compound	symmetry	theory	volume of the conventional unit cell (24 atoms) [Å³]
Zr₂Pb₃S₇	I4/mmm	DFT (PBEsol)	587.5